{"formula": "CaFe3Si4O12", "sg": "C2", "xc": "derived from the RPA on the spins' coupling (on r2SCAN+U's orbitals)", "remark": "too small to rank the orders", "RPA stabilisation of the most favourable antiparallel state with respect to the ferromagnet [meV per magnetic atom]": 0.9}